- tetragonal Ca2Pt4Al3Ge [P-4m2]: r2SCAN Pt–Al nearest-neighbor distance 2.45 Å, Pt–Ge nearest-neighbor distance 2.52 Å, Ca–Pt nearest-neighbor distance 3.27 Å
- tetragonal SrRhSi [P4/nmm]: r²SCAN+rVV10 density of states at the Fermi level 0.43 per eV per atom
- NbIrSn [F-43m]: r2SCAN average Nb vibrational frequency ωav 197 cm-1, average Ir vibrational frequency ωav 141 cm-1, average Sn vibrational frequency ωav 161 cm-1
- orthorhombic Nd2Ni7P4 [Pmn2_1]: PBEsol electron-phonon coupling strength 0.32, partial λ of the lowest three phonon branches relative to λ_tot 6 %, superconducting Tc without 4f moments 0.00 K, superconducting critical temperature Tc in anisotropic theory with 4f magnetism ignored 0.00 K, electronic heat capacity coefficient renormalised by electron-phonon coupling 24 mJ/(K² mol of formula units), total density of states at EF (spin up + spin down) 0.60 per eV per atom
- trigonal SrMg2InSn2 [P-3m1]: r2SCAN incompressibility 39 GPa
- tetragonal MgMo2Si2 [P4/mbm], (110)-oriented surface, half a plane of Mg termination above Mo: r2SCAN displacement of surface magnesium atoms away from the middle of the slab 0.09 Å
- rhombohedral ScRh4Zn3 [R-3m]: r2SCAN Drude plasma energy ħΩ_p 5.24 eV, Fermi-surface rms average of vF 5.88 ×10⁵ m/s, product of electrical resistivity ρ and carrier mean free path λ 10.9 ×10⁻¹⁶ Ω m², lowest Drude plasma frequency 5.13 eV, highest plasma frequency ωp in any direction 5.29 eV, electrical resistivity times electron mean free path (ρ·λ) for transport along the best axis 10.8 ×10⁻¹⁶ Ω m²
- tetragonal Bi2O2Te(103) deposited on tetragonal CdZnTe2(112) [zincblende (110)]: r²SCAN+rVV10 with HSE06 band edges barrier height for holes going from Bi2O2Te to CdZnTe2 0.03 eV
- hexagonal HfTiTaC2N [P6_3mc], (10-11)-oriented surface: r2SCAN surface formation energy 2.6 J m⁻²
- scheelite-type barium molybdate(VI), C-for-O substitution (C_{O}): HSE06 (remark: further charges may be stable) (0/-1) CTL above the VBM 4.06 eV, (0/-1) CTL below the CBM 1.52 eV, (-1/-2) CTL above the VBM 4.35 eV, (-1/-2) CTL below the CBM 1.24 eV
- pentlandite-type Co8FeS8: r2SCAN Drude plasma energy ħΩ_p 2.24 eV, Fermi-surface rms average of vF 2.77 ×10⁵ m/s, product of electrical resistivity ρ and carrier mean free path λ 28.0 ×10⁻¹⁶ Ω m², current spin polarisation P -14 %
- Hf2Si/Si(110) interface, with P segregation: r2SCAN energy per unit interface area 0.76 J m⁻²
- SbF3 [P4/nmm]: r²SCAN shifted to the HSE06 gap + spin-orbit coupling long-wavelength refractive index 1.58, ion-clamped dielectric constant 2.50, refractive index n (λ = 589 nm) 1.62, long-wavelength Δn 0.139, refractive-index anisotropy at 589 nm 0.164, Abbe value 21; vs experiment: SbF3 (Ama2): refractive index 1.667 (at 589 nm, greatest principal value)
- monoclinic KScH2As2O8 [C2/c], absolute temperature 300 K: r2SCAN median vg of heat-carrying phonons 1.8 km s⁻¹
- rhombohedral Sr3PtO6 [R-3]: r2SCAN ρλ along the worst axis 70.4 ×10⁻¹⁶ Ω m², current spin polarisation P -100 %
- cubic Ag3Zn4F12 [Im-3]: r2SCAN elastic constant C11 139 GPa, elastic constant C12 81.9 GPa, elastic constant C44 30.4 GPa
- monoclinic C10H12N8O4 [C2/c]: HSE06 calculated minimum direct band gap 2.92 eV, calculated E_gap with SO coupling 2.91 eV
- Ba3AlSb3 [Cmce], electrons: HSE06 + spin-orbit coupling S (300 K, doping 1e+18 cm⁻³) -416 uV/K, S (300 K, doping 1e+19 cm⁻³) -225 uV/K, S (300 K, doping 1e+20 cm⁻³) -81 uV/K
- R-3c Al2O3(0001) on P63mc CdS(0001)A: r²SCAN+rVV10 work of separation (WoS) 1.20 J m⁻², shortest interatomic distance across the interface 2.32 Å, potential step due to the interface dipole 0.155 eV
- orthorhombic NbGe [Cmcm]: r2SCAN absorption cross section per particle volume (C_abs/V) for a small sphere immersed in water, 400 to 700 nm 11 μm²/μm³, absorption cross section per particle volume (C_abs/V) for a small sphere immersed in water, 700 to 1350 nm 4.6 μm²/μm³
- tetragonal MnGa [I4_1/amd], (112)-oriented surface: r2SCAN vacuum work function 4.4 eV
- TaRhAu [Imm2]: r2SCAN incompressibility 217 GPa
- triclinic AgPdF6 [P-1]: r2SCAN net magnetic moment μ 0.1 μB per atom
- orthorhombic PdInGa2 [Cmcm]: r2SCAN (remark: metallic, and in good metals electrons carry most of the heat) bulk/shear modulus ratio 2.62, longitudinal sound velocity vL 4.10 km s⁻¹, shear sound velocity 2.06 km s⁻¹, mean sound velocity vm 2.31 km s⁻¹, characteristic Debye temperature Θ 262 K, κL,min 0.66 W/mK